Formula; Space group; Functional; Result
LuAuSn; F-43m; PET-OMAD-S (machine-learned potential); "unit-cell volume 283.7 Å³; number of atoms in the cell 12; volume per atom 23.64 Å³"
bcc Co; -; PBE; "unit-cell volume (2 atoms) 22.12 Å³; volume per atom 11.06 Å³"